First-principles data

| crystal | space group | functional | remark | result |
|---|---|---|---|---|
| amorphous arsenic-tellurium-selenium-sulfur (46 at.% As, 19 at.% Te, 19 at.% Se and 16 at.% S) | - | r²SCAN+rVV10 | a learned potential made the glass | density 4.466 g/cm³; Young's modulus 16.501 GPa; mean coordination 2.470; mean bond length 2.466 Å; formation energy 0.018 eV/atom |
| Zr4Ag4AlGa3 | No. 44 | DFT (r2SCAN) | - | density 7.788 g/cm³; mean distance to the nearest neighbour 2.732 Å; lattice constant a 4.493 Å; lattice constant b 12.59 Å; lattice constant c 7.782 Å; mean distance from Al to its 3 nearest neighbours 2.584 Å |
| Ti4NbC3N2 | R-3m | DFT (r2SCAN) | - | density 5.72 g/cm³; energy above competing phases 10 meV/atom; cohesive energy 7.08 eV/atom; states at Fermi level 0.29 per eV per atom |
| GaSbF6 | No. 12 | DFT (r2SCAN) | - | density 4.11 g/cm³ |
| MgZn2S2Te | P3m1 | DFT (r2SCAN) | - | density 4.078 g/cm³; mean distance to the nearest neighbour 2.426 Å; lattice constant a 4.060 Å; lattice constant c 9.894 Å; mean distance from the Mg site to its 4 nearest neighbours 2.460 Å |
| LaCu2F8 | No. 5 | DFT (r2SCAN) | - | density 4.85 g/cm³ |
| Hf2(PO4)2(SeO4) | No. 9 | DFT (r2SCAN) | - | density 4.33 g/cm³ |
| amorphous Si78Zn22 oxide | - | r²SCAN+rVV10 | a learned potential made the glass | density 2.605 g/cm³; Young's modulus 57.728 GPa; mean coordination of the cations 3.940; mean bond length 1.692 Å; formation energy -2.712 eV/atom |